First-principles data

crystal  symmetry  system  functional  result
CuTh2AsN2  P63/mmc  temperature: 300  Boltzmann equation in PET-MAD, on a structure that the potential relaxed and DFT didn't  share of the lattice thermal conductivity that is tunnelling between modes at 300 K by the Boltzmann equation in a learned potential 2 %; share of the heat-carrying phonons' scattering that is by four-phonon collisions at 300 K by the Boltzmann equation in a learned potential 12 %; free path beyond which half of the heat is carried at 300 K by the Boltzmann equation in a learned potential 19.9 nm
MgCrO4  Cmcm  temperature: 300  Boltzmann equation in PET-MAD, on a structure that the potential relaxed and DFT didn't  share of the lattice thermal conductivity that is tunnelling between modes at 300 K by the Boltzmann equation in a learned potential 4 %; share of the heat-carrying phonons' scattering that is by four-phonon collisions at 300 K by the Boltzmann equation in a learned potential 9 %; free path beyond which half of the heat is carried at 300 K by the Boltzmann equation in a learned potential 20.4 nm
AlRhO3  R3c  temperature: 300, grain: 20  Boltzmann equation in PET-MAD, on a structure that the potential relaxed and DFT didn't  share of the lattice thermal conductivity that is tunnelling between modes at 300 K by the Boltzmann equation in a learned potential 1 %; share of the heat-carrying phonons' scattering that is by four-phonon collisions at 300 K by the Boltzmann equation in a learned potential 2 %; free path beyond which half of the heat is carried at 300 K by the Boltzmann equation in a learned potential 93.4 nm; mean lattice thermal conductivity in grains of 20 nm at 300 K by the Boltzmann equation in a learned potential 8.5 W/(m K)
ZnIn2SnN4  I-42m  temperature: 300  Boltzmann equation in PET-MAD, on a structure that the potential relaxed and DFT didn't  share of the lattice thermal conductivity that is tunnelling between modes at 300 K by the Boltzmann equation in a learned potential 0.0 %; share of the heat-carrying phonons' scattering that is by four-phonon collisions at 300 K by the Boltzmann equation in a learned potential 7 %; free path beyond which half of the heat is carried at 300 K by the Boltzmann equation in a learned potential 205.1 nm; lattice thermal conductivity along a at 300 K by the Boltzmann equation in a learned potential 48.77 W/(m K); lattice thermal conductivity along b at 300 K by the Boltzmann equation in a learned potential 48.77 W/(m K); lattice thermal conductivity along c at 300 K by the Boltzmann equation in a learned potential 51.31 W/(m K)
Hg2Pt3O8  R-3m  temperature: 300  Boltzmann equation in PET-MAD, on a structure that the potential relaxed and DFT didn't  share of the lattice thermal conductivity that is tunnelling between modes at 300 K by the Boltzmann equation in a learned potential 4 %; share of the heat-carrying phonons' scattering that is by four-phonon collisions at 300 K by the Boltzmann equation in a learned potential 6 %; free path beyond which half of the heat is carried at 300 K by the Boltzmann equation in a learned potential 24.7 nm
CsGaO2  I-42d  temperature: 300  Boltzmann equation in PET-MAD, on a structure that the potential relaxed and DFT didn't  share of the lattice thermal conductivity that is tunnelling between modes at 300 K by the Boltzmann equation in a learned potential 27 %; share of the heat-carrying phonons' scattering that is by four-phonon collisions at 300 K by the Boltzmann equation in a learned potential 27 %; free path beyond which half of the heat is carried at 300 K by the Boltzmann equation in a learned potential 1.7 nm
Li6O2(O2)  C2/m  temperature: 300  Boltzmann equation in PET-MAD, on a structure that the potential relaxed and DFT didn't  share of the lattice thermal conductivity that is tunnelling between modes at 300 K by the Boltzmann equation in a learned potential 12 %; share of the heat-carrying phonons' scattering that is by four-phonon collisions at 300 K by the Boltzmann equation in a learned potential 10 %; free path beyond which half of the heat is carried at 300 K by the Boltzmann equation in a learned potential 8.2 nm
Sn2O3  Cmcm  temperature: 300  Boltzmann equation in PET-MAD, on a structure that the potential relaxed and DFT didn't  share of the lattice thermal conductivity that is tunnelling between modes at 300 K by the Boltzmann equation in a learned potential 3 %; share of the heat-carrying phonons' scattering that is by four-phonon collisions at 300 K by the Boltzmann equation in a learned potential 8 %; free path beyond which half of the heat is carried at 300 K by the Boltzmann equation in a learned potential 49.9 nm
CaRh2O4  P2/m  temperature: 300, grain: 20  Boltzmann equation in PET-MAD, on a structure that the potential relaxed and DFT didn't  share of the lattice thermal conductivity that is tunnelling between modes at 300 K by the Boltzmann equation in a learned potential 1 %; share of the heat-carrying phonons' scattering that is by four-phonon collisions at 300 K by the Boltzmann equation in a learned potential 5 %; free path beyond which half of the heat is carried at 300 K by the Boltzmann equation in a learned potential 45.2 nm; mean lattice thermal conductivity in grains of 20 nm at 300 K by the Boltzmann equation in a learned potential 8.87 W/(m K)
Cs2Au2TiTe4  P42/mcm  temperature: 300  Boltzmann equation in PET-MAD, on a structure that the potential relaxed and DFT didn't  share of the lattice thermal conductivity that is tunnelling between modes at 300 K by the Boltzmann equation in a learned potential 18 %; share of the heat-carrying phonons' scattering that is by four-phonon collisions at 300 K by the Boltzmann equation in a learned potential 12 %; free path beyond which half of the heat is carried at 300 K by the Boltzmann equation in a learned potential 15.7 nm
KBeB3N4  P63/mmc  temperature: 300  Boltzmann equation in PET-MAD, on a structure that the potential relaxed and DFT didn't  share of the lattice thermal conductivity that is tunnelling between modes at 300 K by the Boltzmann equation in a learned potential 1 %; share of the heat-carrying phonons' scattering that is by four-phonon collisions at 300 K by the Boltzmann equation in a learned potential 12 %; free path beyond which half of the heat is carried at 300 K by the Boltzmann equation in a learned potential 17.4 nm